First-principles data

Q: What does r2SCAN meta-GGA give for Hf4Fe4Ge7 [I4/mmm]?
A: The mean atomic volume is 15.3 Å³/atom.

Q: What does r2SCAN meta-GGA give for NaY11Zr3TcO24 [P1, triclinic] (remark: the magnetic order is undecided)?
A: The maximum local moment m_max is 1.75 Bohr magnetons.

Q: What does r2SCAN+rVV10 shifted to the HSE06 gap give for C8H6BrCl3O [P-1, triclinic]?
A: The direct optical absorption onset E_onset at 1 μm⁻¹ is 4.78 eV, the calculated excess of the optical onset over the energy gap is 0.08 eV, the direct optical absorption onset E_onset at 10 μm⁻¹ is 4.88 eV, the direct absorption coefficient at 589 nm is 0.00 per μm and the photovoltaic efficiency limit of a 0.5 μm film from direct optical transitions is 0.0 %.

Q: What does r2SCAN meta-GGA give for La4Ge2N [Cmce]?
A: The reflectance at a wavelength of 450 nm is 42 %, the reflectance at a wavelength of 550 nm is 43 %, the reflectance at a wavelength of 633 nm is 40 % and the reflectance at a wavelength of 650 nm is 39 %.